PET-OMat-S (machine-learned potential) predicts that WNi3 (Pm-3n) has a unit cell volume (Z = 2) of 96.73 Å³.
r2SCAN predicts that Zr3Ti3MgSe2 (P-62m) has a unit cell volume of 165.9 Å³ and a number of formula units Z of 1.
r2SCAN gives CuMoO4 (P-1) a unit cell volume (Z = 2) of 144.4 Å³.
PBE gives Ga6AlInP8 (Pm) a unit cell volume of 344.0 Å³ and a number of formula units Z of 1.
SevenNet-0 (machine-learned potential) predicts that InScRbCsF₆ (F-43m, cubic) has a unit cell volume (Z = 4) of 826.2 Å³.
PET-MAD-S 1.6+D3(BJ) (machine-learned potential) predicts that Cd₂CaAs₂ (P-3m1, trigonal) has a unit cell volume of 118.2 Å³, a number of formula units Z of 1 and a volume per atom of 23.64 Å³.
r2SCAN+D3(BJ)-ATM predicts that MgLa4Ag2Zn (R-3m) has a unit cell volume (hexagonal axes) of 668.2 Å³, a number of atoms in the cell of 24 and a volume per atom of 27.84 Å³.
PBE gives Fe₂MnGe (Fm-3m, cubic) a unit cell volume of 184.2 Å³ and a number of atoms in the cell of 16.
PBE gives Sn₂MnLa (Cmcm, orthorhombic) a unit cell volume (Z = 8) of 812.8 Å³.
LDA predicts that zinc-blende Sn₀.₅Ge₀.₅ has a unit cell volume of 221.2 Å³ and a number of atoms in the cell of 8.
PBEsol gives AlGaTi₆C₂ (P4/mmm, tetragonal) a unit cell volume of 140.8 Å³, a number of formula units Z of 1 and a volume per atom of 14.08 Å³.
r2SCAN+rVV10 predicts that ScS₂CN (Pmmn, orthorhombic) has a unit cell volume of 224.6 Å³ and a number of atoms in the cell of 10.
revTPSS gives InYF₆ (Fm-3m, cubic) a unit cell volume of 622.4 Å³ and a number of formula units Z of 4.
r2SCAN predicts that Rh₄Co₅Zr (P4/m, tetragonal) has a unit cell volume of 132.7 Å³ and a number of formula units Z of 1.
LDA gives Au₄PtBa (Cmmm, orthorhombic) a unit cell volume of 245.1 Å³, a number of formula units Z of 2 and a volume per atom of 20.43 Å³.
PBEsol predicts that Al₂HfSc₄ (R-3m, rhombohedral) has a unit cell volume (hexagonal axes, 21 atoms) of 437.7 Å³ and a volume per atom of 20.84 Å³.